First-principles data

r²SCAN+U predicts that α-MnMoO4 has an E_above_hull of 17 meV per atom and a density of 4.14 g/cm³. In the lab, it shows a density of 4.02 g/cm³ (α).

DFT-r2SCAN predicts that hexagonal CaCo2Ga in P63/mmc, no. 194 has a cobalt 3d occupation number per atom of 7.9, a centroid of the occupied Co 3d PDOS (EF = 0) of -2.36 eV, a gallium 4s occupation number per atom of 1.4, a centroid of the occupied Ga 4s PDOS (EF = 0) of -7.08 eV, a gallium 4p occupation number per atom of 3.0 and a centroid of the occupied Ga 4p PDOS (EF = 0) of -2.83 eV.

r²SCAN+rVV10 gives TlCl3 in C2/m an electric field gradient Vzz at Tl of 2.18 ×10²¹ V/m² and an EFG asymmetry parameter η at the Tl site of 0.08.

the spin-polarised Bethe-Salpeter equation (on G0W0's levels from HSE06) predicts that tetragonal Cr2TeO6 in P42/mnm, no. 136 has a lowest crystal-field (d-d) exciton energy calculated with the BSE of 1.96 eV.

DFT-r2SCAN predicts that CaAu3Ga4 in P4/mmm has an average Ca Bader charge of 1.48 e, an average Au Bader charge of -1.16 e and an average Ga Bader charge of 0.50 e.

DFT-r2SCAN gives RbKCdTe2 in I-4m2 a CBM effective mass of 0.17 m0.

r²SCAN and HSE06 predicts that hexagonal Gd3MnAlS7 in P63, no. 173 has a largest ωLO among the polar modes of 496 cm-1.

DFT-HSE06 predicts that a slab model of the (101) surface of MgZr2Au3 (about 12 Å thick ({301} on the underlying tetragonal axes)) has a calculated bandgap energy of 0.0 eV.

DFT-HSE06 gives nitrogen on the oxygen site in kyanite (Al2SiO5) (site 2i at 0.26 0.5 0.72) an E_ZPL (electron capture, initial charge 0) of 4.56 eV, a Franck–Condon shift for electron capture at charge 0 of 1.46 eV, a mean phonon energy ħω for electron capture at q = 0 of 91 meV, a lower bound on the Huang–Rhys factor S for electron capture in charge state 0 of 16.1, a classical barrier for nonradiative electron capture in the 0 charge state of 1.64 eV and a luminescence peak if a centre of charge 0 captures an electron radiatively of 3.10 eV.

r²SCAN+U gives monoclinic CuFeAsO6 in C2/c, no. 15 an electron effective mass me* at 21° to [101] of 1.9 m0, an electron effective mass along b of 2.1 m0 and an electron effective mass me* at 11° to [10−1] of 4.7 m0.

r²SCAN+rVV10 with HSE06 band edges predicts that barium on the potassium site in monoclinic K3BAs2 in C2/c, no. 15 (site 8f at 0.2 0.45 0.98) (remark: further charges may be stable) has an unpaired electron number in the q = +1 state of 0.00 and an unpaired electron number in the q = 0 state of 1.

DFT-r2SCAN gives V4Rh5Pt4 in I4/m a V 3d projected DOS at the Fermi level (states/eV per V atom) of 1.18, a Rh 4d projected DOS at the Fermi level (states/eV per Rh atom) of 0.62 and a Pt 5d projected DOS at the Fermi level (states/eV per Pt atom) of 0.41.

DFT-HSE06 gives tetragonal Ti2Mo2Ru in I4/mmm, no. 139 a lowest Γ-point phonon frequency excluding acoustic modes (imaginary reported as negative) of 132.8 cm-1.

DFT-r2SCAN predicts that tetragonal Sr2AgSn8 in P4/mmm, no. 123 has an imaginary part of the dielectric constant due to interband transitions at 3 eV of 7.4 and an imaginary part of the dielectric constant due to interband transitions at 5 eV of 5.0.

r²SCAN+rVV10 gives monolayer BiTeCl stacked on monolayer PtTeS a binding energy Eb of 11.2 meV/Å^2, an interlayer distance d of 3.20 Å and an interfacial dipole shift of -0.0717 eV.

rev-vdW-DF2 gives rhombohedral GaZn2Ge in R3m, no. 160 a calculated bandgap energy of 0.0 eV.

r²SCAN+rVV10 and r²SCAN gives tetragonal Ga4GeSb2Te in I-42m, no. 121 a frequency ω of the strongest infrared-active mode of 220 cm-1, an intensity of the strongest IR band of 282 km/mol, a total integrated IR intensity of 921 km/mol and a largest ωLO among the polar modes of 278 cm-1.

DFT-r2SCAN predicts that Y3Pd2Zn7 in R-3m has a modulus of rigidity (G) of 35.2 GPa, a Young's modulus of 93.6 GPa, a Poisson's ratio ν of 0.33, a density of 7.26 g/cm³, an inverse volume compressibility of 90.8 GPa and a universal anisotropy index A^U of 0.13.

vdW-DF-cx predicts that a neutral vacancy on the carbon sublattice (site 1 of 8) in monoclinic TiSi7C8 in Cm, no. 8 (32-atom cell, from the pure elements) (remark: doubtful: it includes the strain energy of another functional's geometry) has a formation enthalpy of 3.9 eV.

DFT-r2SCAN predicts that monoclinic Pd7Se2 in P21/c, no. 14 has a stiffness matrix element C44 of 35.7 GPa, a stiffness matrix element C55 of 30.6 GPa, a stiffness matrix element C66 of 53.6 GPa, a stiffness matrix element C15 of -4.9 GPa, a stiffness matrix element C25 of -3.6 GPa and a stiffness matrix element C35 of 4.4 GPa.

r²SCAN+U predicts that monoclinic Ca2NiFeO6 in C2/m, no. 12 has a worst-axis ρ0λ of 34.0 ×10⁻¹⁶ Ω m² and a current spin polarisation P of 99 %.

r²SCAN shifted to the HSE06 gap gives triclinic PrB2O4Cl in P-1, no. 2 a long-wavelength limit of the optical refractive index n∞ of 1.79, a high-frequency dielectric constant ε∞ of 3.19, a real refractive index (589 nm) of 1.81, a birefringence Δn at long wavelengths of 0.046, a Δn at 589 nm of 0.047 and a constringence of 51.

DFT-HSE06 predicts that BaPbAl4O8 in Imm2 has a high-frequency dielectric constant ε∞ of 3.18, a lowest zone-center optical phonon frequency of 64 cm-1 and a highest zone-centre vibrational frequency including the LO shift of 940 cm-1.

DFT-HSE06 predicts that triclinic Ga3AlP2SbAs in P1, no. 1 (at 1 GPa) has a calculated bandgap energy of 1.1 eV.